Task: estimate the DFT-PBEsol result for trigonal NaCu$_4$Se$_2$S$_2$ (space group P3m1).
Answer: unit cell volume 157.9 Å³ and number of atoms in the cell 9

Q: What does CHGNet 0.3.0 (machine-learned potential) give for Si?
A: The unit cell volume is 162.9 Å³ and the number of atoms in the cell is 8.

Task: estimate the DFT-HSE06 result for Na5InO4 (space group Pmmn).
Answer: unit cell volume 305.8 Å³ and number of formula units Z 2

Task: estimate the DFT (LDA) result for rhombohedral BaTiO$_3$ (space group R3m).
Answer: unit cell volume (hexagonal axes) 184.8 Å³, number of formula units Z 3 and volume per atom 12.32 Å³

Q: What does DFT-r2SCAN give for orthorhombic Ba$_5$NiCuAg$_3$ (space group Cmc2$_1$)?
A: The unit cell volume (Z = 4) is 1374 Å³.

Task: estimate the BEEF-vdW result for tetragonal Au$_4$Pb (space group I4/m).
Answer: unit cell volume 213.4 Å³, number of formula units Z 2 and volume per atom 21.34 Å³

Q: What does DFT-r2SCAN give for cubic ZrTiAl$_6$ (space group Fm-3m)?
A: The unit cell volume is 521.9 Å³ and the number of formula units Z is 4.

Q: What does DFT-r2SCAN give for SrCuSF (space group P4/nmm)?
A: The unit cell volume (8 atoms) is 134.2 Å³.